{"formula": "AuRhSe4", "sg": "P2/m", "xc": "r²SCAN", "distance to the convex hull [meV per atom]": 0.0, "cohesive energy per atom [eV/atom]": 3.51, "DOS at the Fermi level [per eV per atom]": 0.017, "bare Sommerfeld coefficient [mJ/(mol K²)]": 0.24, "mass density [g/cm³]": 7.72, "DFT+SOC formation energy [eV/atom]": -0.352}
{"formula": "AuGaSn", "sg": "P-1", "xc": "r²SCAN", "distance to the convex hull [meV per atom]": 66, "cohesive energy per atom [eV/atom]": 3.27, "DOS at the Fermi level [per eV per atom]": 0.31, "bare Sommerfeld coefficient [mJ/(mol K²)]": 2.19, "mass density [g/cm³]": 9.84, "DFT+SOC formation energy [eV/atom]": -0.111}
{"formula": "rhombohedral Mg₂Ti₂Rh₃", "sg": "R-3m, no. 166", "xc": "r²SCAN", "distance to the convex hull [meV per atom]": 90, "cohesive energy per atom [eV/atom]": 4.80, "DOS at the Fermi level [per eV per atom]": 0.59, "bare Sommerfeld coefficient [mJ/(mol K²)]": 9.80, "mass density [g/cm³]": 6.47}
{"formula": "ZnAl5", "sg": "Cmmm", "xc": "r²SCAN", "distance to the convex hull [meV per atom]": 27, "cohesive energy per atom [eV/atom]": 3.21, "DOS at the Fermi level [per eV per atom]": 0.30, "bare Sommerfeld coefficient [mJ/(mol K²)]": 4.26, "mass density [g/cm³]": 3.52}
{"formula": "Ti2NiPtGe2", "sg": "P-4m2", "xc": "PET-OMAD-S (machine-learned potential)", "average linear CTE at room temperature [×10⁻⁶ K⁻¹]": 7.321, "overall Grueneisen parameter (T = 300 K)": 1.404, "Cp (300 K) [J/(mol K)]": 138.78, "S at 298.15 K [J/(mol K)]": 171.84}
{"formula": "(110) cubic TaFeRhZn surface", "sg": "F-43m, no. 216", "case": "4.2 Å thin film", "xc": "PBEsol+DMFT", "Sommerfeld coefficient [mJ/(mol K²)]": 28.148}
{"formula": "monoclinic Ta₂IrSi₂", "sg": "C2/m, no. 12", "xc": "r²SCAN", "distance to the convex hull [meV per atom]": 121, "cohesive energy per atom [eV/atom]": 7.11, "DOS at the Fermi level [per eV per atom]": 0.29, "bare Sommerfeld coefficient [mJ/(mol K²)]": 3.45, "mass density [g/cm³]": 13.45, "DFT+SOC formation energy [eV/atom]": -0.630}
{"formula": "tetragonal Y₂TiIr₄Si₃", "sg": "P-4m2, no. 115", "xc": "r²SCAN", "distance to the convex hull [meV per atom]": 0.0, "cohesive energy per atom [eV/atom]": 6.68, "DOS at the Fermi level [per eV per atom]": 0.45, "bare Sommerfeld coefficient [mJ/(mol K²)]": 10.5, "mass density [g/cm³]": 10.52, "DFT+SOC formation energy [eV/atom]": -1.129}